Mg<sub>4</sub>Zn<sub>4</sub>Se<sub>3</sub>S<sub>5</sub> in P1 by HSE06 -> enthalpy of formation -1.22 eV atom⁻¹
Pb3Bi2S6 in Cmcm by r2SCAN+D3 -> elastic modulus C<sub>33</sub> 95.6 GPa, elastic modulus C<sub>44</sub> 8.4 GPa, elastic modulus C<sub>66</sub> 39.5 GPa
langasite-type Sr<sub>3</sub>Ga<sub>3</sub>NbSi<sub>2</sub>O<sub>14</sub> by DD-r2SCANH with spin-orbit coupling -> theoretical energy gap 6.96 eV
Sr<sub>5</sub>LaSe<sub>6</sub> in C2/m by r2SCAN+rVV10 -> avg. Bader charge (Sr) 1.47 e, avg. Bader charge (La) 1.74 e, avg. Bader charge (Se) -1.51 e